Ag2HgSnTe4 (space group I-4) was studied in Boltzmann transport with scattering in proportion to the density of states (r2SCAN's bands fitted to HSE06's, with spin-orbit coupling), where its n-type Seebeck coefficient S (n = 10²⁰ cm⁻³, T = 300 K, scattering rate ∝ DOS) equals 47 uV/K and its Seebeck coefficient at 300 K and a hole concentration of 10²⁰ cm⁻³ (scattering rate proportional to the DOS) equals 50 uV/K.